First-principles data

r²SCAN run on sodium tin sulfide Na₆SnS₄ (P6₃mc) finished: density = 2.357 g/cm3, average nearest-neighbor distance = 2.717 angstrom, cell parameter a = 9.462 angstrom, cell length c = 6.994 angstrom, average Sn-site bond length (4 nearest neighbors) = 2.717 angstrom
HSE run on F1 H2 Rb1 Sr1 (P4/mmm) finished: density = 2.940 g/cm3, average nearest-neighbor distance = 2.583 angstrom, cell parameter a = 4.817 angstrom, cell length c = 4.724 angstrom, average Sr-site bond length (6 nearest neighbors) = 2.393 angstrom
r²SCAN run on Bi1 Cu6 Sb1 Se8 (Amm2) finished: density = 6.024 g/cm3, average nearest-neighbor distance = 2.425 angstrom, cell parameter a = 8.141 angstrom, b lattice parameter = 8.054 angstrom, cell length c = 11.30 angstrom, average nearest-neighbor distance around Sb (CN = 4) = 2.677 angstrom
r²SCAN run on barium titanium niobium oxide Ba₂TiNbO₆ (P4/mmm) finished: density = 6.382 g/cm3, average nearest-neighbor distance = 2.193 angstrom, cell parameter a = 5.726 angstrom, cell length c = 4.058 angstrom, average Ti-site bond length (6 nearest neighbors) = 2.027 angstrom